r²SCAN predicts that monoclinic LiLa(CO3)2 (C2/c) has a high-frequency dielectric constant of 3.02, an ionic dielectric constant ε_ion of 6.31, an optical index n of 1.74, an optical birefringence of 0.155, a reflectivity below the band gap of 0.073 and an electronic polarizability αe of 10.9 Å³ per formula unit.
r²SCAN predicts that rhombohedral V3Cr3As2 (R32) has a Fermi-level DOS projected onto V 3d orbitals (per eV per V atom) of 0.63, a Fermi-level DOS projected onto Cr 3d orbitals (per eV per Cr atom) of 0.78, a Fermi-level DOS projected onto As 4s orbitals (per eV per As atom) of 0.009 and a Fermi-level DOS projected onto As 4p orbitals (per eV per As atom) of 0.070.
r2SCAN+U predicts that monoclinic LiBaCrF6 (P2_1/c) has a zz component of the Li electric-field-gradient tensor in its principal axis system of 0.095 ×10²¹ V/m², an EFG asymmetry (Li) of 0.31, a magnitude of the Li quadrupole coupling constant of 0.092 MHz, a max. NQR freq. (Li) of 0.047 MHz, a zz component of the Ba electric-field-gradient tensor in its principal axis system of 8.87 ×10²¹ V/m² and an EFG asymmetry (Ba) of 0.83.
r2SCAN+U predicts that NiMnO2(OH) (Cmc21) has a constant-volume specific heat capacity at 298 K of 0.601 J/(g K).
perturbation theory (r2SCAN) predicts that cubic PtSbAs (P2_13) (temperature: 900, bands: hse06, carriers: holes, doping: 19) has a clamped-ion permittivity ε∞ used for AMSET transport calculations of 28.0.
HSE06 + SOC gives hole-type charge carriers in monoclinic lithium hexahydroxostannate (Li2Sn(OH)6) (P2_1/c) (remark: The holes are so heavy that they may hop rather than move in bands, which the calculation assumes) a maximum S²σ/τ at 300 K of 7.7 ×10¹⁰ W/(m K² s), a maximum S²σ/τ at 600 K of 10 ×10¹⁰ W/(m K² s) and a maximum S²σ/τ at 900 K of 11 ×10¹⁰ W/(m K² s).
r²SCAN predicts that a (112)-oriented surface of tetragonal Cu5Zn2Ge (I4/mmm) has a specific surface energy of 1.3 J/m^2.
r2SCAN+rVV10 gives CsAsSeS5 (Pmn21) a shear modulus of 4.4 GPa and a Young's modulus of 11.7 GPa.
HSE06 + SOC predicts that hole-type charge carriers in calcium metagermanate perovskite (Pnma) has a Seebeck coefficient (1e+18 cm⁻³ doping, 300 K) of 668 μV/K, a Seebeck coefficient (1e+19 cm⁻³ doping, 300 K) of 470 μV/K, a Seebeck coefficient (1e+20 cm⁻³ doping, 300 K) of 276 μV/K and a Seebeck coefficient (1e+21 cm⁻³ doping, 300 K) of 120 μV/K.
isotropic Eliashberg theory in r2SCAN predicts that Hf6NbN8 (Fm-3m) has a superconducting critical temperature Tc from the isotropic Eliashberg equations of 12.4 K.
r²SCAN gives rhombohedral Ag2Zn3 (R-3m) a cell volume per atom of 15 Å³ per atom.
r²SCAN predicts that monoclinic Sr2PtTiO6 (P2_1/c) has an average phonon frequency of the Sr atoms of 132 cm-1, an average phonon frequency of the Pt atoms of 204 cm-1, an average phonon frequency of the Ti atoms of 303 cm-1 and an average phonon frequency of the O atoms of 413 cm-1.